Computed values

Crystal	Space group	Theory	Result
orthorhombic Sc2O3	Fdd2	PET-MAD-S 1.6+D3(BJ) (machine-learned potential)	unit cell volume (Z = 8) 440.2 Å³
hexagonal ordered TiSe0.5S0.5	P-6m2	r²SCAN	cell volume V 63.76 Å³; number of atoms in the cell 4; volume per atom 15.94 Å³